First-principles data

Task: estimate the rev-vdW-DF2 result for hexagonal Pd₂Si (dipalladium silicide) in P6₃/mmc.
Answer: unit cell volume 85.20 Å³ and number of formula units Z 2

Task: estimate the r2SCAN+rVV10 result for rhombohedral Bi₁₀Se₃ in R3̄m.
Answer: cell volume V (hexagonal axes) 1281 Å³ and number of formula units Z 3

Q: What does PBE+D3(BJ)+SOC give for trigonal S (sulphur) in P3₁21?
A: The volume of the conventional unit cell (3 atoms) is 67.76 Å³.

Q: What does PBEsol give for monoclinic Y₂SiGeO₇ in Cm?
A: The unit-cell volume is 296.3 Å³ and the number of atoms in the cell is 22.

Task: estimate the HSE06 result for GeSe2 in Pbcn.
Answer: volume of the conventional unit cell (Z = 4) 293.1 Å³

Q: What does EAM (force field) give for tetragonal Zr₃Ti₂Ag in P4/mmm?
A: The unit cell volume (6 atoms) is 122.0 Å³.

Task: estimate the SevenNet-0 (machine-learned potential) result for ScRhCuAl in F-43m.
Answer: volume of the unit cell (Z = 4) 242.3 Å³ and volume per atom 15.15 Å³

Task: estimate the optB86b-vdW result for Mg2NiAl3 in P63/mmc.
Answer: unit cell volume (12 atoms) 195.5 Å³

Task: estimate the r²SCAN result for orthorhombic TiSi (titanium monosilicide) in Cmmm.
Answer: unit cell volume 57.49 Å³ and number of atoms in the cell 4

Q: What does optB88-vdW give for L21 HfCu₂Al?
A: The volume of the unit cell is 241.0 Å³ and the number of atoms in the cell is 16.

Q: What does PET-OMat-S (machine-learned potential) give for cubic Cs₂TcBr₆ in Fm3̄m?
A: The volume of the conventional unit cell (Z = 4) is 1367 Å³ and the volume per atom is 37.97 Å³.

Q: What does PBEsol+D3(BJ) give for BaCdO2 in P4/nmm?
A: The cell volume (8 atoms) is 136.1 Å³.